DFT results

crystal & space group & system & theory & remark & result \\
\hline
Nb$_{36}$B$_{23}$S & #25 & non-spin-polarized & r2SCAN meta-GGA & - & theoretical density 7.84 g/cm^3; cohesive energy (E$_{coh}$) 6.99 eV atom⁻¹; total DOS at the Fermi energy 0.27 per eV per atom \\
CsRb$_{2}$LiO$_{2}$ & #58 & - & r2SCAN+rVV10 & - & shortest Li–O distance 1.76 Å; shortest Rb–O distance 2.79 Å; shortest Cs–O distance 3.25 Å \\
SrAl$_{2}$As$_{2}$ & #10 & - & r2SCAN meta-GGA & - & single-crystal elastic constant C46 5.5 GPa \\
ZrPd$_{7}$Sb$_{2}$ & #139 & - & r2SCAN meta-GGA & - & shear modulus μ 46.1 GPa; modulus of elasticity 125 GPa; Poisson's ratio 0.36; theoretical density 9.97 g/cm^3; B 146 GPa; universal anisotropy index A^U 1.1 \\
CsPrS$_{2}$ & #194 & - & r2SCAN+rVV10 & without LO-TO splitting & highest optical phonon frequency at Γ 278 1/cm \\
C$_{11}$H$_{16}$O$_{5}$ & #2 & - & r2SCAN+rVV10 & - & energy above hull (E$_{hull}$) 122 meV atom⁻¹; cohesive energy (E$_{coh}$) 4.70 eV atom⁻¹; theoretical density 1.44 g/cm^3 \\
CaPd$_{6}$Bi & #123 & - & r2SCAN meta-GGA & - & E$_{form}$ -0.40 eV atom⁻¹ \\
NdCu4Al8 intermetallic & I4/mmm & (101) face, outermost layer Al, subsurface Cu2Al2 and, on the other side, outermost layer Al, subsurface NdCu2Al2 & r2SCAN meta-GGA & - & γ$_{avg}$ 1.22 J/m2; mean direction-averaged surface stress (tensile positive) 1.6 N/m \\
CoAlCr$_{4}$S$_{8}$ & #216 & - & r2SCAN meta-GGA & - & m*$_{DOS}$ (electrons) 6.5 m_e; N$_{c}$ at 300 K 4.2e+20 cm^-3; separation between the lowest conduction band and the next one of the same spin 0.00 eV; m$_{h}$* 5.3 m_e; m$_{dh}$* 6.4 m_e; valence-band effective DOS at 300 K 4.1e+20 cm^-3 \\
Na$_{4}$Li$_{5}$Cu$_{5}$SiTe$_{9}$ & #20 & - & HSEsol & - & cell volume per atom 22.9 Å3/atom \\
BaZnSiS$_{4}$ & #43 & - & HSE06 hybrid DFT & - & calculated electronic band gap 4.14 eV \\
I4$_{1}$/amd Sn(110) on Pnnm InS(010) & - & - & r2SCAN+rVV10 with HSE06 band edges & this method failed a lab check: a barrier's change between two metals on one substrate & E$_{c}$ − E$_{F}$ at the interface 0.977 eV; E$_{F}$ − E$_{v}$ at the interface 0.911 eV \\